First-principles data

Crystal, Space group, Method, Remark, Result
Co3Zn, P-6m2, DFT-HSE06, -, unit-cell volume 48.85 Å³; number of atoms in the cell 4; volume per atom 12.21 Å³
In6PAs2Sb3, P3m1, DFT-r2SCAN, -, conventional cell volume (Z = 1) 375.9 Å³
boron suboxide, R-3m, PBEsol+D3(BJ), -, unit-cell volume (hexagonal axes) 302.1 Å³; number of formula units Z 6
Cu3NbS4, I-42m, PET-OMAD-S (machine-learned potential), -, cell volume V 289.1 Å³; number of atoms in the cell 16
BaGaF5, C2/c, DFT-HSE06, -, unit cell volume (Z = 4) 492.4 Å³
HfPd4In3, I4/mmm, DFT-PBEsol, -, unit cell volume 275.1 Å³; number of atoms in the cell 16; volume per atom 17.20 Å³
Al2Ge2O7, P2/m, DFT-r2SCAN, -, unit cell volume 423.3 Å³; number of atoms in the cell 44
W2MoS9, P-3m1, DFT-PBEsol, -, conventional cell volume (12 atoms) 299.0 Å³; volume per atom 24.92 Å³
NS2, Im-3, MACE-MPA-0+D3(BJ) (machine-learned potential), -, unit cell volume (36 atoms) 823.9 Å³
AlB2SbAs2, Cm, HSE12s, doubtful: it relaxed to a cell whose proportions differ from the given one's by over 8%, unit cell volume (12 atoms) 213.5 Å³
Co3Ni24Ge5, Pm-3m, DFT-r2SCAN, -, volume of the unit cell 348.8 Å³; number of formula units Z 1; volume per atom 10.90 Å³
HfZr2TiO8, Pmm2, DFT-PBE, -, volume of the conventional unit cell 134.0 Å³; number of formula units Z 1
Cs2Sb2Co2O7, C2/m, PBE+U, -, cell volume V 558.5 Å³; number of formula units Z 2
Ti3PdAl2, R-3m, DFT-r2SCAN, -, unit-cell volume (hexagonal axes) 1179 Å³; number of atoms in the cell 72
Zn6S3SeTe2, P3m1, DFT-PBE, -, unit cell volume 285.2 Å³; number of formula units Z 1
Ca5RhPd4, P4/mmm, DFT-PBEsol, -, cell volume (10 atoms) 203.6 Å³
SrAg2S2, I41/amd, DFT-PBEsol, -, unit cell volume 459.5 Å³; number of atoms in the cell 20
BaSrIn4O8, Pm, SevenNet-0 (machine-learned potential), -, conventional cell volume (14 atoms) 222.1 Å³
BaMg2Sb2, P-3m1, DFT-r2SCAN, -, conventional cell volume (Z = 1) 162.9 Å³
MnTi3O6, P1, r²SCAN+U, -, unit-cell volume (Z = 1) 108.5 Å³
HfZrSn2S8, C2/m, DFT-r2SCAN, -, cell volume V 568.4 Å³; number of formula units Z 2
PbCdO2, C2/m, DFT (LDA), -, unit cell volume 243.7 Å³; number of atoms in the cell 16
ZrAu2, I4/mmm, rVV10, -, volume of the conventional unit cell 117.5 Å³; number of formula units Z 2; volume per atom 19.59 Å³
body-centered cubic molybdenum, -, DFT-r2SCAN, -, cell volume V (2 atoms) 31.39 Å³